At the r2SCAN with spin–orbit coupling level, hole carriers in ZnBeGe₂As₄ (space group No. 82) (remark: The undoped crystal's own electrons and holes change the coefficient by 10 μV/K or more up to 10¹⁸ per cm³ at 900 K, and the second set's often at heavier doping and lower temperature too. Those values hang on the gap, and on giving electrons and holes the same relaxation time. r2SCAN usually makes a gap too narrow. HSE06 gives these bands a gap of 1.20 eV) shows a peak thermoelectric power factor per relaxation time at 300 K of 8.4 ×10¹⁰ W/(m K² s), a peak thermoelectric power factor per relaxation time at 600 K of 30 ×10¹⁰ W/(m K² s) and a peak thermoelectric power factor per relaxation time at 900 K of 61 ×10¹⁰ W/(m K² s).
At the HSE06 with spin–orbit coupling level, holes in Be2Ge2AsP3 (space group C2) shows a maximum S²σ/τ at 300 K for abs(S) ≥ 100 μV/K of 9.2 ×10¹⁰ W/(m K² s).
At the r2SCAN with spin–orbit coupling level, hole carriers in CuSmBaS₃ (space group No. 63) shows a maximum S²σ/τ at 300 K for abs(S) ≥ 100 μV/K of 9.3 ×10¹⁰ W/(m K² s).
At the r2SCAN with spin–orbit coupling level, CB electrons in SnIn₂ZnAs₄ (space group No. 121) (remark: The undoped crystal's own electrons and holes change the coefficient by 10 μV/K or more up to 10¹⁸ per cm³ at 600 K and up to 10¹⁸ at 900 K, and the second set's often at heavier doping and lower temperature too. Those values hang on the gap, and on giving electrons and holes the same relaxation time. r2SCAN usually makes a gap too narrow. HSE06 gives these bands a gap of 0.49 eV) shows a peak thermoelectric power factor per relaxation time at 300 K of 0.45 ×10¹⁰ W/(m K² s), a peak thermoelectric power factor per relaxation time at 600 K of 1.7 ×10¹⁰ W/(m K² s) and a peak thermoelectric power factor per relaxation time at 900 K of 4.9 ×10¹⁰ W/(m K² s).
At the r2SCAN with spin–orbit coupling level, hole carriers in TiRb₂Si₃O₉ (space group No. 176) shows a peak thermoelectric power factor per relaxation time at 300 K of 16 ×10¹⁰ W/(m K² s), a peak thermoelectric power factor per relaxation time at 600 K of 25 ×10¹⁰ W/(m K² s) and a peak thermoelectric power factor per relaxation time at 900 K of 28 ×10¹⁰ W/(m K² s).
According to HSE06 with spin–orbit coupling, hole carriers in Al₂InSb₃ (space group No. 9) has a peak thermoelectric power factor per relaxation time at 300 K of 5.6 ×10¹⁰ W/(m K² s), a peak thermoelectric power factor per relaxation time at 600 K of 15 ×10¹⁰ W/(m K² s) and a peak thermoelectric power factor per relaxation time at 900 K of 30 ×10¹⁰ W/(m K² s).
At the r2SCAN with spin–orbit coupling level, electrons in Ni2In-type CaH2 (space group P63/mmc) (remark: The undoped crystal's own electrons and holes change the coefficient by 10 μV/K or more up to 10¹⁸ per cm³ at 900 K, and the second set's often at heavier doping and lower temperature too. Those values hang on the gap, and on giving electrons and holes the same relaxation time. r2SCAN usually makes a gap too narrow. HSE06 gives these bands a gap of 1.50 eV) shows a peak thermoelectric power factor per relaxation time at 300 K of 12 ×10¹⁰ W/(m K² s), a peak thermoelectric power factor per relaxation time at 600 K of 33 ×10¹⁰ W/(m K² s) and a peak thermoelectric power factor per relaxation time at 900 K of 60 ×10¹⁰ W/(m K² s).
At the r2SCAN with spin–orbit coupling level, hole carriers in TaLi₅O₅ (space group No. 15) shows a peak thermoelectric power factor per relaxation time at 300 K of 24 ×10¹⁰ W/(m K² s), a peak thermoelectric power factor per relaxation time at 600 K of 34 ×10¹⁰ W/(m K² s) and a peak thermoelectric power factor per relaxation time at 900 K of 35 ×10¹⁰ W/(m K² s).
At the HSE06 with spin–orbit coupling level, electrons in AgZnInF6 (space group P-31c) shows a peak thermoelectric power factor per relaxation time at 300 K of 2.9 ×10¹⁰ W/(m K² s) and a peak thermoelectric power factor per relaxation time at 900 K of 16 ×10¹⁰ W/(m K² s).
According to r2SCAN with spin–orbit coupling, hole carriers in Ag₂Ba₃S₄ (space group No. 12) has a peak thermoelectric power factor per relaxation time at 300 K of 8.5 ×10¹⁰ W/(m K² s), a peak thermoelectric power factor per relaxation time at 600 K of 21 ×10¹⁰ W/(m K² s) and a peak thermoelectric power factor per relaxation time at 900 K of 32 ×10¹⁰ W/(m K² s).
According to r2SCAN with spin–orbit coupling, hole carriers in ErS₂ (space group No. 129) (remark: The undoped crystal's own electrons and holes change the coefficient by 10 μV/K or more up to 10²⁰ per cm³ at 300 K, up to 10²¹ at 600 K and up to 10²¹ at 900 K, and the second set's often at heavier doping and lower temperature too. Those values hang on the overlap, and on giving electrons and holes the same relaxation time. r2SCAN can close a real gap) has a peak thermoelectric power factor per relaxation time at 300 K of 0.042 ×10¹⁰ W/(m K² s), a peak thermoelectric power factor per relaxation time at 600 K of 0.060 ×10¹⁰ W/(m K² s) and a peak thermoelectric power factor per relaxation time at 900 K of 0.10 ×10¹⁰ W/(m K² s).
At the HSE06 with spin–orbit coupling level, holes in CaBi2PdO6 (space group R3) shows a peak thermoelectric power factor per relaxation time at 300 K of 6.5 ×10¹⁰ W/(m K² s), a peak thermoelectric power factor per relaxation time at 600 K of 14 ×10¹⁰ W/(m K² s) and a peak thermoelectric power factor per relaxation time at 900 K of 18 ×10¹⁰ W/(m K² s).
At the HSE06 with spin–orbit coupling level, holes in SrCl2·2H2O (space group C2/c) shows a peak thermoelectric power factor per relaxation time at 300 K of 11 ×10¹⁰ W/(m K² s), a peak thermoelectric power factor per relaxation time at 600 K of 19 ×10¹⁰ W/(m K² s) and a peak thermoelectric power factor per relaxation time at 900 K of 22 ×10¹⁰ W/(m K² s).
At the r2SCAN with spin–orbit coupling level, CB electrons in AlZnAsSe (space group No. 160) shows a peak thermoelectric power factor per relaxation time at 300 K of 5.6 ×10¹⁰ W/(m K² s), a peak thermoelectric power factor per relaxation time at 600 K of 19 ×10¹⁰ W/(m K² s) and a peak thermoelectric power factor per relaxation time at 900 K of 42 ×10¹⁰ W/(m K² s).
At the HSE06 with spin–orbit coupling level, CB electrons in La₂Hf₂O₇ (LHO) (space group No. 36) shows a peak thermoelectric power factor per relaxation time at 300 K of 5.5 ×10¹⁰ W/(m K² s), a peak thermoelectric power factor per relaxation time at 600 K of 11 ×10¹⁰ W/(m K² s) and a peak thermoelectric power factor per relaxation time at 900 K of 15 ×10¹⁰ W/(m K² s).
According to HSE06 with spin–orbit coupling, hole carriers in ordered GaSb₀.₅P₀.₅ (space group No. 115) has a maximum S²σ/τ at 300 K for abs(S) ≥ 100 μV/K of 3.1 ×10¹⁰ W/(m K² s), a maximum S²σ/τ at 600 K for abs(S) ≥ 100 μV/K of 19 ×10¹⁰ W/(m K² s) and a maximum S²σ/τ at 900 K for abs(S) ≥ 100 μV/K of 45 ×10¹⁰ W/(m K² s).
According to r2SCAN with spin–orbit coupling, CB electrons in UH₁₂C₈O₆ (space group No. 2) (remark: The electrons are so heavy that they may hop rather than move in bands, which the calculation assumes) has a peak thermoelectric power factor per relaxation time at 300 K of 1.1 ×10¹⁰ W/(m K² s), a peak thermoelectric power factor per relaxation time at 600 K of 0.61 ×10¹⁰ W/(m K² s) and a peak thermoelectric power factor per relaxation time at 900 K of 0.43 ×10¹⁰ W/(m K² s).
According to r2SCAN with spin–orbit coupling, CB electrons in KAuS₂O₈ (space group No. 15) (remark: The electrons are so heavy that they may hop rather than move in bands, which the calculation assumes) has a peak thermoelectric power factor per relaxation time at 300 K of 12 ×10¹⁰ W/(m K² s), a peak thermoelectric power factor per relaxation time at 600 K of 14 ×10¹⁰ W/(m K² s) and a peak thermoelectric power factor per relaxation time at 900 K of 14 ×10¹⁰ W/(m K² s).
According to r2SCAN with spin–orbit coupling, CB electrons in hexahydroborite (Ca[B(OH)₄]₂·2H₂O) has a peak thermoelectric power factor per relaxation time at 300 K of 3.1 ×10¹⁰ W/(m K² s), a peak thermoelectric power factor per relaxation time at 600 K of 8.5 ×10¹⁰ W/(m K² s) and a peak thermoelectric power factor per relaxation time at 900 K of 15 ×10¹⁰ W/(m K² s).
According to r2SCAN with spin–orbit coupling, electrons in ScGaO3 (space group R-3) has a peak thermoelectric power factor per relaxation time at 300 K of 40 ×10¹⁰ W/(m K² s), a peak thermoelectric power factor per relaxation time at 600 K of 54 ×10¹⁰ W/(m K² s) and a peak thermoelectric power factor per relaxation time at 900 K of 60 ×10¹⁰ W/(m K² s).
According to r2SCAN with spin–orbit coupling, hole carriers in ZnHfPN (space group No. 166) (remark: The undoped crystal's own electrons and holes change the coefficient by 10 μV/K or more up to 10¹⁹ per cm³ at 600 K and up to 10²⁰ at 900 K, and the second set's often at heavier doping and lower temperature too. Those values hang on the gap, and on giving electrons and holes the same relaxation time. r2SCAN usually makes a gap too narrow. HSE06 gives these bands a gap of 0.78 eV) has a maximum S²σ/τ at 300 K for abs(S) ≥ 100 μV/K of 7.3 ×10¹⁰ W/(m K² s).
According to HSE06 with spin–orbit coupling, holes in zinc-blende InSb (space group F-43m) has a peak thermoelectric power factor per relaxation time at 300 K of 4.0 ×10¹⁰ W/(m K² s), a peak thermoelectric power factor per relaxation time at 600 K of 13 ×10¹⁰ W/(m K² s) and a peak thermoelectric power factor per relaxation time at 900 K of 29 ×10¹⁰ W/(m K² s).
According to HSE06 with spin–orbit coupling, hole carriers in InSb₃S₆ (space group No. 11) has a peak thermoelectric power factor per relaxation time at 300 K of 12 ×10¹⁰ W/(m K² s), a peak thermoelectric power factor per relaxation time at 600 K of 21 ×10¹⁰ W/(m K² s) and a peak thermoelectric power factor per relaxation time at 900 K of 28 ×10¹⁰ W/(m K² s).
At the HSE06 with spin–orbit coupling level, hole carriers in NaKGeO₃ (space group No. 33) (remark: The holes are so heavy that they may hop rather than move in bands, which the calculation assumes) shows a peak thermoelectric power factor per relaxation time at 300 K of 14 ×10¹⁰ W/(m K² s), a peak thermoelectric power factor per relaxation time at 600 K of 15 ×10¹⁰ W/(m K² s) and a peak thermoelectric power factor per relaxation time at 900 K of 14 ×10¹⁰ W/(m K² s).